With r2SCAN, we obtain for RhCa2 (C2/m) a field gradient Vzz (Rh) of 2.80 ×10²¹ V/m² and a field gradient's asymmetry (Rh) of 0.22.

Calculations on GaRh4Ti5 (P4/mmm) with r2SCAN yield a field gradient Vzz (Ga) of -2.02 ×10²¹ V/m², a field gradient's asymmetry (Ga) of 0.00, a quadrupole coupling size (Ga) of 8.36 MHz and a highest NQR line (Ga) of 4.18 MHz.

With r2SCAN, we obtain for Ag3S2Br2 (C2/m) a field gradient Vzz (S) of 18.6 ×10²¹ V/m², a field gradient's asymmetry (S) of 0.38, a quadrupole coupling size (S) of 31.3 MHz, a highest NQR line (S) of 16.0 MHz, a field gradient Vzz (Br) of -7.13 ×10²¹ V/m² and a field gradient's asymmetry (Br) of 0.15.

With r2SCAN, we obtain for Sn4AgSc2 (I4/mmm) a field gradient Vzz (Sn) of 18.6 ×10²¹ V/m² and a field gradient's asymmetry (Sn) of 0.94.